Calculations on SrMg5Ge2 (strontium magnesium germanide) (space group Immm, #71) with DFT-r2SCAN yield a mean atomic volume of 23.4 Å3/atom.